First-principles data

At the DFT-r2SCAN level, tetragonal HfNi2Sn2 [No. 129] shows an electrons per atom (filled shells, Hf 5d) of 3.0, a band centre from the Fermi level (filled shells, Hf 5d) of -2.34 eV, an electrons per atom (filled shells, Ni 3d) of 9.0, a band centre from the Fermi level (filled shells, Ni 3d) of -2.09 eV, an electrons per atom (filled shells, Sn 5s) of 1.3 and a band centre from the Fermi level (filled shells, Sn 5s) of -8.37 eV.

According to DFT-HSE06, the orthorhombic CaNiSi2(001) surface [No. 63] (t_film = 5.8 Å) (remark: doubtful) has a density of states within about 0.2 eV of the Fermi level of 0.405 states/eV per atom.

According to r2SCAN+U, CoTi2O2(PO4)2 [P21/c] has a mean on site force constant (Co) of 183 N/m, a mean on site force constant (Ti) of 420 N/m, a mean on site force constant (P) of 988 N/m and a mean on site force constant (O) of 329 N/m.

At the r2SCAN+rVV10 with HSE06 band edges level, a vacancy on the Rb sublattice in orthorhombic Rb2AgNbS4 [No. 70] (remark: further charges may be stable) shows a transition level above valence band (0/-1) of 0.69 eV and a transition level below conduction band (0/-1) of 2.44 eV.

According to PET-OMat-S (machine-learned potential), monoclinic ordered Ta2.5Nb1.5N3 [No. 12] has a volume of 12 Å³/atom.

According to PET-OMat-S (machine-learned potential), the (10-10) surface of Sc3FeIn3Ge2 [P-62m] (12.2 Å film) has a surface energy of 0.9 J/m2.

According to r2SCAN+rVV10, Y6BiAs3P2 [C2/m] has a mean Bader basin volume (Y) of 15.7 Å³, a mean Bader basin volume (Bi) of 39.1 Å³, a mean Bader basin volume (As) of 33.8 Å³ and a mean Bader basin volume (P) of 32.5 Å³.

According to r2SCAN+rVV10 with HSE06 band edges, single-layer ZrSe3/Pt(110) (remark: the sheet didn't stay whole; this method failed a lab check: a barrier's change between two contacts, against spectra) has an electron barrier of 0.342 eV and a hole barrier of 0.881 eV.

At the r2SCAN+rVV10 level, triclinic LaSe2Br2 [No. 2] shows a distance to the next valence band of 0.18 eV.

At the DFT-r2SCAN level, monoclinic MgIn8Sn2 [No. 12] shows a reflectance (450 nm) of 77 %, a reflectance (550 nm) of 78 %, a reflectance (633 nm) of 78 % and a reflectance (650 nm) of 78 %.

At the DFT-r2SCAN level, orthorhombic scandium tungstate shows an electronic permittivity of 3.01, a lowest optical vibration at Γ of 28 cm⁻¹ and a highest vibration at Γ, with the longitudinal shift of 1031 cm⁻¹.

At the DFT-r2SCAN level, orthorhombic ZrTi2Ir2In3 [No. 38] shows a unscreened plasma energy of free electrons of 2.13 eV, a least unscreened plasma energy over polarisations of 1.63 eV, a lowest plasmon of 13.86 eV, a plasmonic quality −ε1/ε2 at 633 nm of 0.08, a sunlight absorbed by an opaque piece of 40 % and a daylight through a 10 nm film of 19 %.